Computed values

1. K4ZnP2 (R-3m): r2SCAN+rVV10 rms vibrational amplitude of potassium along a single axis at T = 298 K 0.174 Å, rms vibrational amplitude of zinc along a single axis at T = 298 K 0.136 Å, rms vibrational amplitude of phosphorus along a single axis at T = 298 K 0.147 Å
2. CsHg(NO3)Cl2 (P63/mmc): r2SCAN B/G 2.41, speed of longitudinal sound waves 2.31 km/s, shear wave velocity 1.19 km/s, average elastic wave velocity v_m 1.34 km/s, θ_D 142 K, minimum lattice thermal conductivity κ_min 0.33 W m-1 K-1
3. Ca2Zn11CuGe4 (I4/mmm): N12 calculated bandgap energy 0.0 eV
4. LaRuSbO6 (P312), Ru-site Bi, 1 in 6: HSE06 calculated largest E_g near the Fermi energy 0.663 eV, calculated E_gap (HOMO-LUMO) 0.000 eV, cell spin magnetic moment 11 Bohr magnetons, max. atomic spin moment m_s 1.592 Bohr magnetons
5. Y3OsO7 (Cmcm): r2SCAN density 6.61 g cm⁻³, E_compound − E_competing phases -22 meV atom⁻¹, cohesive energy (E_coh) 6.72 eV atom⁻¹
6. Tl2PbNi2O6 (C2/m): r2SCAN+U Tl local moment -0.08 Bohr magnetons, Ni local moment 1.62 Bohr magnetons
7. Ba2GaSnAs (P21/m), at 300 K: r2SCAN+rVV10 median v_g of heat-carrying phonons along the κ_max direction 1.4 km/s, median relaxation time τ of the heat carriers in the direction of maximum thermal conductivity 12 ps
8. Cs2PtH6 (111) (Fm-3m), Cs termination above 3 H: r2SCAN isotropic part of the surface stress tensor (positive for tension) 0.3 N/m
9. Sc2Co2Si (Immm): r2SCAN 450 nm reflectance 50 %, 550 nm reflectance 53 %, 633 nm reflectance 52 %, 650 nm reflectance 52 %
10. Pm-3n Nb3Au(100) on I4/mmm Ba4As2O(001): r2SCAN+rVV10 (remark: this method failed a lab check: work of separation) interfacial work of separation 1.99 J/m2
11. ruthenium ditelluride (100) [Pa-3] covered by titanium carbide (100) [Fm-3m]: r2SCAN+rVV10 (remark: this method failed a lab check: work of separation) interfacial work of separation 0.66 J/m2
12. PdInTiTe3 (P2_1/m): r2SCAN+rVV10 bare conduction-electron plasma energy E_p 2.05 eV, lowest bare plasma energy over all polarisations 1.00 eV, lowest volume plasmon energy E_p 15.67 eV, solar absorptivity of the opaque material 52 %, visible light transmittance of a 10 nm film 25 %, width of the energy range where the principal components of Re ε differ in sign 0.20 eV
13. Ba7SrPd3 (Cm): r2SCAN+rVV10 average Bader volume per Ba atom 50.0 Å^3, average Bader volume per Sr atom 40.4 Å^3, average Bader volume per Pd atom 43.9 Å^3
14. Au2CuSbSe4 (I-42m), at 1 GPa: r2SCAN (remark: without LO-TO splitting) top zone-centre optical mode 192 1/cm
15. LaPd8Au4 (I4/mmm): r2SCAN width of the energy range where the principal components of Re ε differ in sign 0.00 eV, average interband ε₂ between 800 and 2500 nm 37
16. Fr2NbOF5 (I4mm), -4.5% uniaxial strain along [100]: r2SCAN frequency of the lowest Γ-point optical mode (negative values denote imaginary frequencies) 38.57 1/cm, direction-averaged optical dielectric constant 2.250, directionally averaged long-wavelength refractive index 1.500